Computed values

Task: estimate the r2SCAN result for rock-salt CsF.
Answer: mean on site force constant (Cs) 34 N/m and mean on site force constant (F) 27 N/m